According to r²SCAN, Cu3In2(PO4)4 in P21/c, #14 has an elastic constant (C11) of 154 GPa, an elastic constant (C12) of 83.7 GPa, an elastic constant (C13) of 34.8 GPa, an elastic constant (C22) of 205 GPa, an elastic constant (C23) of 71.4 GPa and an elastic constant (C33) of 153 GPa.